Simulation summary

orthorhombic CrCuO4 (Cmcm) by r²SCAN+U -> volume of the conventional unit cell (Z = 4) 282.0 Å³, volume per atom 11.75 Å³
tetragonal Pt2GeSi (P4mm) by MACE-MPA-0 (machine-learned potential) -> volume of the conventional unit cell 61.19 Å³, number of formula units Z 1
Sn3ZrO (Pm-3m) by PBEsol -> volume of the conventional unit cell (5 atoms) 100.0 Å³
cubic AgNi3 (Pm-3m) by r2SCAN -> volume of the conventional unit cell (4 atoms) 48.53 Å³
monoclinic TaMoSe4 (C2/m) by rev-vdW-DF2 -> volume of the conventional unit cell (Z = 2) 253.0 Å³
monoclinic Zn4Sr7BaS12 (Pm) by PET-OMat-S (machine-learned potential) -> volume of the conventional unit cell 588.6 Å³, number of atoms in the cell 24
YNi3Rh2 (Cmmm) by r2SCAN -> volume of the conventional unit cell (12 atoms) 174.6 Å³
rhombohedral V5TiC3 (R3) by PBEsol -> volume of the conventional unit cell (hexagonal axes) 294.0 Å³, number of formula units Z 3
monoclinic Pb4CaTe2Se3 (Cm) by PET-OMat-S (machine-learned potential) -> volume of the conventional unit cell 632.6 Å³, number of atoms in the cell 20
CsHoMgCl6 (P312) by r²SCAN+rVV10 -> volume of the conventional unit cell (9 atoms) 294.6 Å³, volume per atom 32.73 Å³
tetragonal PtIrSr2Si2 (P-4m2) by mBEEF -> volume of the conventional unit cell (6 atoms) 148.0 Å³, volume per atom 24.67 Å³
trigonal PbPtPO6 (P312) by r2SCAN -> volume of the conventional unit cell 111.6 Å³, number of formula units Z 1
hexagonal OsMo (P-6m2) by PET-OMAD-S (machine-learned potential) -> volume of the conventional unit cell 29.11 Å³, number of atoms in the cell 2, volume per atom 14.56 Å³
Sc4NbN5 (I4/m) by r2SCAN -> volume of the conventional unit cell (20 atoms) 221.8 Å³
monoclinic Hg4Se3Te (Cm) by optB88-vdW -> volume of the conventional unit cell 521.8 Å³, number of formula units Z 2, volume per atom 32.62 Å³
Sc3AlN4 (C2/m) by PBEsol -> volume of the conventional unit cell 167.6 Å³, number of formula units Z 2, volume per atom 10.48 Å³
Ti2La2O7 pyrochlore by r2SCAN -> volume of the conventional unit cell (Z = 8) 1135 Å³
orthorhombic Zn3CdSTe3 (Amm2) by BEEF-vdW -> volume of the conventional unit cell 467.6 Å³, number of formula units Z 2
rhombohedral ScBiTe3 (R3m) by HSE06+D3 -> volume of the conventional unit cell (hexagonal axes, Z = 3) 447.9 Å³
hexagonal InAuHo (P-62m) by r2SCAN -> volume of the conventional unit cell (9 atoms) 201.3 Å³
monoclinic Cu3KS2 (C2/m) by PET-MAD-S 1.6 (machine-learned potential) -> volume of the conventional unit cell (Z = 4) 427.5 Å³, volume per atom 17.81 Å³
rhombohedral YRbO2 (R-3m) by r²SCAN+rVV10 -> volume of the conventional unit cell (hexagonal axes, 12 atoms) 202.3 Å³
hexagonal CaPo (P6_3/mmc) by HSE06 -> volume of the conventional unit cell 281.0 Å³, number of atoms in the cell 8
monoclinic Pt2P3N (P2_1) by r2SCAN -> volume of the conventional unit cell (Z = 2) 170.4 Å³
rhombohedral ZnGaScO4 (R3m) by PET-MAD-S 1.6 (machine-learned potential) -> volume of the conventional unit cell (hexagonal axes) 236.6 Å³, number of formula units Z 3
trigonal MgSr2RaSi2O8 (P-3m1) by r2SCAN -> volume of the conventional unit cell 187.0 Å³, number of atoms in the cell 14
Cu2TlGaSe4 (I-42m) by r2SCAN -> volume of the conventional unit cell (Z = 2) 378.8 Å³
hexagonal SnGaZr4N2 (P-6m2) by r2SCAN -> volume of the conventional unit cell (8 atoms) 133.5 Å³
tetragonal RhCr (P4/mmm) by OFR2 -> volume of the conventional unit cell (2 atoms) 24.86 Å³, volume per atom 12.43 Å³
trigonal AgK3Se2O8 (P-3m1) by PBE -> volume of the conventional unit cell 241.5 Å³, number of formula units Z 1
tetragonal Pb4HgSSe4 (I4/m) by r2SCAN -> volume of the conventional unit cell 557.6 Å³, number of formula units Z 2
tetragonal Co4YP3 (P4/mmm) by r2SCAN -> volume of the conventional unit cell (8 atoms) 101.9 Å³